Within r2SCAN with HSE06 band edges, B-site Be (Be_B) in H-lanthanum borate is found to have a transition level above valence band (0/-1) of 1.02 eV and a transition level below conduction band (0/-1) of 5.23 eV.
Within r2SCAN with HSE06 band edges, O-site C (C_O) in Y2Mo4O15 (P21/c) (4e site (0.26, 0.64, 0.38)) (remark: further charges may be stable) is found to have a transition level above valence band (+4/+2) of 2.23 eV, a transition level below conduction band (+4/+2) of 2.57 eV, a transition level above valence band (+2/+1) of 2.83 eV, a transition level below conduction band (+2/+1) of 1.97 eV, a transition level above valence band (+1/0) of 3.22 eV and a transition level below conduction band (+1/0) of 1.58 eV.
Within HSE06, the O self-interstitial (O_i) in V2Te2O9 (P21/c) is found to have a transition level above valence band (+4/+3) of 0.64 eV, a transition level below conduction band (+4/+3) of 2.59 eV, a transition level above valence band (+3/+2) of 0.66 eV, a transition level below conduction band (+3/+2) of 2.57 eV, a transition level above valence band (+2/0) of 1.25 eV and a transition level below conduction band (+2/0) of 1.99 eV.
An As vacancy defect (v_As) in Ca4AsPO (I4mm) was studied in r2SCAN with HSE06 band edges (remark: further charges may be stable), where its transition level above valence band (+3/+2) equals 0.18 eV, its transition level below conduction band (+3/+2) equals 1.85 eV, its transition level above valence band (+2/+1) equals 0.96 eV, its transition level below conduction band (+2/+1) equals 1.07 eV, its transition level above valence band (+1/0) equals 2.02 eV and its transition level below conduction band (+1/0) equals 0.01 eV.